DFT results

formula & space group & system & functional & remark & result \\
\hline
Mg$_4$TiN$_4$ & P$\bar{1}$ & point defect Al$_\text{Ti}$ & r2SCAN with HSE06 band edges & further charges may be stable & unpaired electrons (charge 0) 1; unpaired electrons (charge -1) 0.00 \\
majindeite (Mg$_2$Mo$_3$O$_8$) & - & point defect Mo$_\text{Mg}$, Wyckoff position 2b at (1/3, 2/3, 0.39) & r2SCAN with HSE06 band edges & further charges may be stable & unpaired electrons (charge +3) 1; unpaired electrons (charge +2) 2; unpaired electrons (charge +1) 3; unpaired electrons (charge 0) 2 \\
BaIn$_2$O$_4$ & P2$_1$/c & point defect V$_\text{In}$, 4e site (0.44, 0.25, 0.45) & r2SCAN with HSE06 band edges & - & unpaired electrons (charge +3) 0.00; unpaired electrons (charge +2) 1; unpaired electrons (charge +1) 0.00; unpaired electrons (charge 0) 1; unpaired electrons (charge -1) 0.00; unpaired electrons (charge -3) 0.00 \\
MgCoBO4 & Pnma & Si on B's site & r2SCAN with HSE06 band edges & - & unpaired electrons (charge +1) 0.00; unpaired electrons (charge 0) 1 \\
In2Te3 & I41md & I on Te's site, site 4a at 0 0 0.61 & r2SCAN+rVV10 with HSE06 band edges & - & unpaired electrons (charge +1) 0.00; unpaired electrons (charge 0) 1; unpaired electrons (charge -1) 0.00 \\
Mg$_2$TeSe & Cm & point defect Se$_\text{i}$ & r2SCAN+rVV10 with HSE06 band edges & - & unpaired electrons (charge +2) 0.00; unpaired electrons (charge 0) 0.00; unpaired electrons (charge -1) 1; unpaired electrons (charge -2) 0.00 \\
wurtzite BeTe & P6$_3$mc & point defect F$_\text{Te}$ & r2SCAN with HSE06 band edges & - & unpaired electrons (charge +1) 0.00; unpaired electrons (charge 0) 1; unpaired electrons (charge -1) 0.00 \\